Calculated properties

When PuIBrF (R3m, no. 160) is calculated with r²SCAN+rVV10, the μ_Pu is 4.48 Bohr magnetons and the μ_I is -0.04 Bohr magnetons.
We ran r²SCAN on the (101) surface of Ca2Pt4Al3 (Cmce, no. 64) and found that its vacuum work function is 4.14 eV.
We ran r²SCAN on NaCaLaF6 (P3, no. 143) and found that its elastic tensor component C15 is 1.6 GPa.
When CaPt2Ge3 (C2/m, no. 12) is calculated with r²SCAN, the nearest-neighbour Pt–Ge distance is 2.46 Å, the nearest-neighbour Ca–Ge distance is 3.11 Å and the nearest-neighbour Ca–Pt distance is 3.14 Å.
We ran r²SCAN on Sr3MgPdO6 (R-3c) and found that its maximum polar LO phonon wavenumber is 650 cm⁻¹.
We ran r²SCAN on Ag6GaSn (P4/mmm) and found that its nearest-neighbour Ag–Ag distance is 2.88 Å, its nearest-neighbour Ag–Ga distance is 2.88 Å and its nearest-neighbour Ag–Sn distance is 2.93 Å.
When Ti3Ir2NiZn2Si (Amm2, no. 38) is calculated with GGA-PBEsol, the ΔEf is -0.67 eV atom⁻¹.
When amorphous HfO2-ZrO2-Ta2O5-Al2O3 (32 mol% ZrO2, 7.4 mol% Ta2O5 and 6.9 mol% Al2O3, balance HfO2) is calculated with r²SCAN+rVV10 (remark: a learned potential made the glass; this method failed its lab check; its conductivities tend to be low), the vibrational thermal conductivity at 600 K in the Allen–Feldman model is 1.01 W m-1 K-1.
When K6CoS4 (P6_3mc, no. 186) is calculated with r²SCAN+rVV10, the energy offset ΔE to the next same-spin valence band is 0.00 eV.
We ran r²SCAN on BaAu5In2 (Immm) and found that its reflectance at a wavelength of 450 nm is 66 %, its reflectance at a wavelength of 550 nm is 67 %, its reflectance at a wavelength of 633 nm is 65 % and its reflectance at a wavelength of 650 nm is 65 %.
When Cd3Pb2Sn3S8 (Pmm2, no. 25) is calculated with r²SCAN, the ΔEf is -0.54 eV atom⁻¹.
When LaZnInSe3 (P2_1/m, no. 11) is calculated with r²SCAN+rVV10, the La 5d orbital occupancy per atom is 1.8, the La 4f orbital occupancy per atom is 0.2, the lanthanum 4f band centre (filled states only, valence band top at zero) is -1.50 eV, the Zn 3d orbital occupancy per atom is 10, the zinc 3d band centre (filled states only, valence band top at zero) is -6.89 eV and the In 5s orbital occupancy per atom is 1.8.